Computed values

orthorhombic GeSe, bromine-for-selenium substitution, growth conditions giving the lowest defect formation energy / r2SCAN+rVV10 with HSE06 band edges / defect formation energy E^f for a mid-gap Fermi level: 1.05 eV
Mg3Sb2 in P-3m1, Sc on Mg's site, site 1a at 0 0 0, in the growth that favours it most / r2SCAN+rVV10 with HSE06 band edges / defect formation energy E^f for a mid-gap Fermi level: 0.08 eV
Cu<sub>2</sub>TiSe<sub>3</sub> in C2/m, copper-on-titanium antisite, growth conditions giving the lowest defect formation energy / r2SCAN with HSE06 band edges (remark: further charges may be stable) / defect formation energy E^f for a mid-gap Fermi level: 1.08 eV
MgCd<sub>4</sub>Te<sub>5</sub> in I-4m2, cadmium interstitial, growth conditions giving the lowest defect formation energy / r2SCAN+rVV10 with HSE06 band edges (remark: further charges may be stable) / defect formation energy E^f for a mid-gap Fermi level: 1.19 eV
GaAl3N4 in P-43m, Mg on Al's site, in the growth that favours it most / r2SCAN with HSE06 band edges (remark: further charges may be stable) / defect formation energy E^f for a mid-gap Fermi level: 1.01 eV
Cu2MgSiS4 in I-42m, F on S's site, in the growth that favours it most / r2SCAN with HSE06 band edges / defect formation energy E^f for a mid-gap Fermi level: 2.29 eV
AgCoO<sub>2</sub> in P6<sub>3</sub>/mmc, fluorine-for-oxygen substitution, Wyckoff position 4e (0, 0, 0.09), at the chemical potential limit most favorable to the defect / r2SCAN with HSE06 band edges (remark: further charges may be stable) / defect formation energy E^f for a mid-gap Fermi level: 1.04 eV
SrCaSe<sub>2</sub> in P4/nmm, interstitial hydrogen atom, growth conditions giving the lowest defect formation energy / r2SCAN+rVV10 with HSE06 band edges / defect formation energy E^f for a mid-gap Fermi level: 2.01 eV